Sr2Bi3F13 (Cm)
functional: PBE
volume per atom: 16 Å³ per atom

Na6CdI8 (Fm-3m, cubic)
functional: PBEsol
volume per atom: 35 Å³ per atom

ilmenite cadmium metastannate (R-3, rhombohedral)
functional: SevenNet-0 (machine-learned potential)
volume per atom: 14 Å³ per atom

KPd5As3 (Cmcm, orthorhombic)
functional: r²SCAN
volume per atom: 19 Å³ per atom